compound; symmetry; method; remark; result
GaRhS3; Pnma; r2SCAN+SOC; -; intrinsic σ/τ at 900 K 0.00043 ×10¹⁸ per Ω m s
Cu2SnO3; Imm2; r2SCAN+SOC; The undoped crystal's own electrons and holes change the coefficient by 10 μV/K or more up to 10²¹ per cm³ at 300 K, up to 10²¹ at 600 K and up to 10²¹ at 900 K, and the second set's often at heavier doping and lower temperature too. Those values, of which some even have their sign reversed, hang on the overlap, and on giving electrons and holes the same relaxation time. r2SCAN can close a real gap. HSE06 gives these bands no gap; "intrinsic σ/τ at room temperature 15 ×10¹⁸ per Ω m s; intrinsic σ/τ at 600 K 20 ×10¹⁸ per Ω m s; intrinsic σ/τ at 900 K 26 ×10¹⁸ per Ω m s"
AsMgPSn; Cc; HSE06+SOC; -; "σ/τ in the direction of maximum conductivity at zero doping and T = 900 K 0.00013 ×10¹⁸ per Ω m s; undoped electrical conductivity over relaxation time along the second principal axis at 900 K 0.00011 ×10¹⁸ per Ω m s; undoped electrical conductivity over relaxation time along the third principal axis at 900 K 0.00010 ×10¹⁸ per Ω m s"
BiScTe₃; R3m; HSE06+SOC; -; "relaxation-time-normalized electrical conductivity of the undoped crystal parallel to the a axis at 600 K 2.1 ×10¹⁸ per Ω m s; relaxation-time-normalized electrical conductivity of the undoped crystal parallel to the a axis at 900 K 3.8 ×10¹⁸ per Ω m s; intrinsic σ/τ along c at room temperature 0.23 ×10¹⁸ per Ω m s; intrinsic σ/τ along c at 600 K 0.62 ×10¹⁸ per Ω m s; intrinsic σ/τ along c at 900 K 1.1 ×10¹⁸ per Ω m s"
1T-hafnium disulphide; -; HSE06+SOC; -; "relaxation-time-normalized electrical conductivity of the undoped crystal parallel to the a axis at 900 K 0.00025 ×10¹⁸ per Ω m s; intrinsic σ/τ along c at 900 K 0.00020 ×10¹⁸ per Ω m s"
N₂SrTi; P4/nmm; r2SCAN+SOC; The undoped crystal's own electrons and holes change the coefficient by 10 μV/K or more up to 10¹⁸ per cm³ at 900 K, and the second set's often at heavier doping and lower temperature too. Those values hang on the gap, and on giving electrons and holes the same relaxation time. r2SCAN usually makes a gap too narrow. HSE06 gives these bands a gap of 1.94 eV; "relaxation-time-normalized electrical conductivity of the undoped crystal parallel to the a axis at 600 K 0.00023 ×10¹⁸ per Ω m s; relaxation-time-normalized electrical conductivity of the undoped crystal parallel to the a axis at 900 K 0.018 ×10¹⁸ per Ω m s; intrinsic σ/τ along c at 600 K 1.9e-05 ×10¹⁸ per Ω m s; intrinsic σ/τ along c at 900 K 0.0015 ×10¹⁸ per Ω m s"
Ag₂Ga₂STe₃; C2; HSE06+SOC; -; intrinsic σ/τ at 900 K 0.0010 ×10¹⁸ per Ω m s